DFT results

ScPS4 in P-1 by r2SCAN+rVV10 -> total magnetic moment 0.00 μB per formula unit
LiNiCuGe in F-43m by r²SCAN -> total magnetic moment 0.00 μB per formula unit
MoO2 in Imm2 by GGA-PBEsol -> total magnetic moment per formula unit 0.00 μB
Ba5Nb4O15 in P-3m1 by r²SCAN -> magnetic moment per formula unit 0.00 μB
Y3Cu4Si4 in Immm by GGA-PBE -> total magnetic moment 0.00 μB/formula unit
AlZr6Nb6N15 in C2/m by r²SCAN -> total magnetic moment 0.00 μB per formula unit
KMgHF2 in P-3m1 by r2SCAN+rVV10 -> magnetic moment 0.00 μB per formula unit
Rb2TeSeS in Cc by r2SCAN+rVV10 -> total magnetic moment 0.00 μB/formula unit